Zn2Si2As3P in C2, #5 by r2SCAN -> highest longitudinal piezoelectric constant e 0.12 C/m², maximum longitudinal piezoelectric coefficient d_33* 0.9 pC/N, maximum shear piezoelectric coefficient d 2.2 pC/N, absolute value of the hydrostatic piezoelectric charge coefficient 0.4 pC/N, effective g_33 along the optimum direction 8.2 mV m/N, highest electromechanical coupling constant K² (thickness mode) 0.1 %
GeSiS4 in I-4, #82 by r2SCAN -> highest longitudinal piezoelectric constant e 0.07 C/m², maximum longitudinal piezoelectric coefficient d_33* 2.1 pC/N, maximum shear piezoelectric coefficient d 10.3 pC/N, absolute value of the hydrostatic piezoelectric charge coefficient 0.0 pC/N, effective g_33 along the optimum direction 30.9 mV m/N, highest electromechanical coupling constant K² (thickness mode) 0.1 %
EuMgH4 in Cmc2_1, #36 by r²SCAN and HSE06 -> highest longitudinal piezoelectric constant e 0.62 C/m², maximum longitudinal piezoelectric coefficient d_33* 20.1 pC/N, maximum shear piezoelectric coefficient d 24.3 pC/N, absolute value of the hydrostatic piezoelectric charge coefficient 6.1 pC/N, effective g_33 along the optimum direction 184 mV m/N, highest electromechanical coupling constant K² (thickness mode) 6.5 %
LiAlAs2O7 in C2, #5 by r2SCAN -> highest longitudinal piezoelectric constant e 1.25 C/m², absolute value of the hydrostatic piezoelectric charge coefficient 1.6 pC/N
Ba2Ag2TeSeF2 in P4mm, #99 by r2SCAN -> highest longitudinal piezoelectric constant e 0.00 C/m², maximum longitudinal piezoelectric coefficient d_33* 1.4 pC/N, maximum shear piezoelectric coefficient d 1.7 pC/N, absolute value of the hydrostatic piezoelectric charge coefficient 0.4 pC/N, effective g_33 along the optimum direction 11.9 mV m/N, highest electromechanical coupling constant K² (thickness mode) 0.0 %
Al3AsSe3 in Cm, #8 by r²SCAN+rVV10 and r²SCAN -> highest longitudinal piezoelectric constant e 0.20 C/m², maximum longitudinal piezoelectric coefficient d_33* 2.7 pC/N, maximum shear piezoelectric coefficient d 4.9 pC/N, absolute value of the hydrostatic piezoelectric charge coefficient 2.0 pC/N, effective g_33 along the optimum direction 35.8 mV m/N, highest electromechanical coupling constant K² (thickness mode) 0.6 %
YInGeS4 in P2_1, #4 by r²SCAN+rVV10 and r²SCAN -> highest longitudinal piezoelectric constant e 0.67 C/m², maximum longitudinal piezoelectric coefficient d_33* 9.2 pC/N, maximum shear piezoelectric coefficient d 16.0 pC/N, absolute value of the hydrostatic piezoelectric charge coefficient 12.5 pC/N, effective g_33 along the optimum direction 53.2 mV m/N, highest electromechanical coupling constant K² (thickness mode) 3.6 %
BaSr3Mn4O12 in P-6m2, #187 by r²SCAN+U and HSE06 -> highest longitudinal piezoelectric constant e 0.13 C/m², maximum longitudinal piezoelectric coefficient d_33* 0.8 pC/N, maximum shear piezoelectric coefficient d 1.6 pC/N, absolute value of the hydrostatic piezoelectric charge coefficient 0.0 pC/N, effective g_33 along the optimum direction 5.1 mV m/N, highest electromechanical coupling constant K² (thickness mode) 0.0 %
Na5Tm4Si4O16F in I-4, #82 by r2SCAN -> highest longitudinal piezoelectric constant e 0.16 C/m², maximum longitudinal piezoelectric coefficient d_33* 1.6 pC/N, maximum shear piezoelectric coefficient d 7.0 pC/N, absolute value of the hydrostatic piezoelectric charge coefficient 0.0 pC/N, effective g_33 along the optimum direction 15.9 mV m/N, highest electromechanical coupling constant K² (thickness mode) 0.1 %
MgZnTi2O6 in R3, #146 by r2SCAN -> highest longitudinal piezoelectric constant e 0.36 C/m², maximum longitudinal piezoelectric coefficient d_33* 2.5 pC/N, maximum shear piezoelectric coefficient d 4.8 pC/N, absolute value of the hydrostatic piezoelectric charge coefficient 0.8 pC/N, effective g_33 along the optimum direction 12.7 mV m/N, highest electromechanical coupling constant K² (thickness mode) 0.2 %
MgHgCd2S4 in I-42m, #121 by r²SCAN+rVV10 and r²SCAN -> highest longitudinal piezoelectric constant e 0.46 C/m², maximum longitudinal piezoelectric coefficient d_33* 9.3 pC/N, maximum shear piezoelectric coefficient d 16.3 pC/N, absolute value of the hydrostatic piezoelectric charge coefficient 0.0 pC/N, effective g_33 along the optimum direction 97.6 mV m/N, highest electromechanical coupling constant K² (thickness mode) 2.5 %
lithium vanadium diphosphate in P2_1, #4 by r²SCAN+U and HSE06 -> highest longitudinal piezoelectric constant e 0.34 C/m², maximum longitudinal piezoelectric coefficient d_33* 2.6 pC/N, maximum shear piezoelectric coefficient d 3.5 pC/N, absolute value of the hydrostatic piezoelectric charge coefficient 4.1 pC/N, effective g_33 along the optimum direction 46.9 mV m/N, highest electromechanical coupling constant K² (thickness mode) 1.4 %
CsBe2(BO3)F2 in R32 by r2SCAN -> highest longitudinal piezoelectric constant e 0.01 C/m², maximum longitudinal piezoelectric coefficient d_33* 0.1 pC/N, maximum shear piezoelectric coefficient d 1.0 pC/N, absolute value of the hydrostatic piezoelectric charge coefficient 0.0 pC/N, effective g_33 along the optimum direction 2.5 mV m/N, highest electromechanical coupling constant K² (thickness mode) 0.0 %
GaSiAsTe in P3m1 by r²SCAN+rVV10 and r²SCAN -> highest longitudinal piezoelectric constant e 0.14 C/m², maximum longitudinal piezoelectric coefficient d_33* 4.7 pC/N, maximum shear piezoelectric coefficient d 9.3 pC/N, absolute value of the hydrostatic piezoelectric charge coefficient 2.5 pC/N, effective g_33 along the optimum direction 49.4 mV m/N, highest electromechanical coupling constant K² (thickness mode) 0.4 %
stannous phosphite in Cc, #9 by r²SCAN+rVV10 and r²SCAN -> highest longitudinal piezoelectric constant e 0.69 C/m², maximum longitudinal piezoelectric coefficient d_33* 25.3 pC/N, maximum shear piezoelectric coefficient d 22.5 pC/N, absolute value of the hydrostatic piezoelectric charge coefficient 30.0 pC/N, effective g_33 along the optimum direction 241 mV m/N, highest electromechanical coupling constant K² (thickness mode) 16.9 %
TeS in P212121 by r²SCAN+rVV10 and r²SCAN -> highest longitudinal piezoelectric constant e 0.01 C/m², absolute value of the hydrostatic piezoelectric charge coefficient 0.0 pC/N, highest electromechanical coupling constant K² (thickness mode) 0.0 %, maximum thickness-shear-mode (TSM) coupling coefficient k² 1.7 %, maximum effective transverse piezoelectric stress constant of a clamped thin film 0.12 C/m², maximum energy harvesting figure of merit 0.11 GPa